Task: estimate the r2SCAN+SOC result for a Ge-for-Sb substitution in Ca<sub>3</sub>InNSb<sub>2</sub> (space group Immm, #71) (1 in 10) (remark: doubtful: it includes the strain energy of another functional's geometry).
Answer: substitution energy E<sub>sub</sub> 1.61 eV

Q: What does r2SCAN+U give for Cs4CeF7 (space group C2/m)?
A: The μ<sub>0M</sub> is 0.036 T.

Task: estimate the hybrid DFT (HSE06) result for a vacancy–Al defect pair (v<sub>O</sub>–Al<sub>Hf</sub>) in ferroelectric orthorhombic HfO<sub>2</sub>.
Answer: binding energy of the complex for E<sub>F</sub> at midgap (positive = bound) 1.24 eV and binding energy of the complex for neutral pair from neutral constituents (positive = bound) 3.72 eV

Task: estimate the r2SCAN+rVV10 result for C<sub>11</sub>H<sub>12</sub>N<sub>4</sub> (space group P-1, #2).
Answer: elastic constant C<sub>11</sub> 19.4 GPa, elastic constant C<sub>12</sub> 8.0 GPa, elastic constant C<sub>13</sub> 2.9 GPa, elastic constant C<sub>22</sub> 30.8 GPa, elastic constant C<sub>23</sub> 8.4 GPa and elastic constant C<sub>33</sub> 26.5 GPa

Task: estimate the DFT (r2SCAN) result for intermetallic Pd<sub>2</sub>InGa (space group P6<sub>3</sub>/mmc, #194).
Answer: Ga 4s orbital occupancy per atom 1.2, band center ε_4s − E<sub>F</sub> of occupied Ga states -6.51 eV, Ga 4p orbital occupancy per atom 1.9 and band center ε_4p − E<sub>F</sub> of occupied Ga states -3.92 eV

Task: estimate the r2SCAN+rVV10 result for C<sub>10</sub>H<sub>23</sub>NOZn (space group P-1, #2).
Answer: d<sub>NN</sub>(H–C) 1.09 angstrom, d<sub>NN</sub>(C–O) 1.41 angstrom, d<sub>NN</sub>(N–C) 1.47 angstrom and d<sub>NN</sub>(Zn–C) 1.97 angstrom

Q: What does DFT (r2SCAN) give for MnNi<sub>5</sub>Te (manganese nickel telluride) (space group P4/mmm, #123)?
A: The V<sub>zz</sub>(Mn) is -0.83 ×10²¹ V/m², the asymmetry parameter η of the Mn EFG tensor is 0.00, the Mn NQCC (absolute value) is 6.59 MHz, the highest ν<sub>NQR</sub>(Mn) is 1.98 MHz, the V<sub>zz</sub>(Te) is 4.91 ×10²¹ V/m² and the asymmetry parameter η of the Te EFG tensor is 0.00.

Task: estimate the PET-MAD-S 1.6 (machine-learned potential) result for Sn<sub>3</sub>Si<sub>4</sub>Ge<sub>7</sub> (space group R3m, #160) (remark: without LO-TO splitting).
Answer: ω<sub>max</sub>(Γ) 398 1/cm

Task: estimate the HSE06 + SOC result for holes in Ca3GeO (space group Pnma).
Answer: Seebeck coefficient S at T = 600 K and doping concentration 1e+18 cm⁻³ 474 μV/K, Seebeck coefficient S at T = 600 K and doping concentration 1e+19 cm⁻³ 286 μV/K, Seebeck coefficient S at T = 600 K and doping concentration 1e+20 cm⁻³ 137 μV/K and Seebeck coefficient S at T = 600 K and doping concentration 1e+21 cm⁻³ 51 μV/K

Task: estimate the r2SCAN+rVV10 result for 1T-PdSe<sub>2</sub> (space group P-3m1, #164).
Answer: theoretical bandgap energy 0.00 eV
When PdSe2 (Pbca) is measured, the band gap is 0.4 eV (thermal gap).

Q: What does DFT (r2SCAN) give for FeNi<sub>2</sub>Te (iron nickel telluride) (space group Cmcm, #63)?
A: The Wulff-averaged surface energy is 0.68 J m⁻², the relative area of the most exposed facet family in the Wulff construction is 60 %, the flatness of the equilibrium crystal habit is 3.13, the elongation of the Wulff polyhedron is 1.02, the Wulff crystal sphericity is 0.74 and the formation energy of a 5 nm nanoparticle is 0.032 eV/atom.

Task: estimate the DFT (r2SCAN) result for a (10-10)-oriented surface of LiGaGe (lithium gallium germanide) (space group P6<sub>3</sub>mc, #186) (terminated by 2 Li, with GaGe beneath).
Answer: vacuum work function 3.09 eV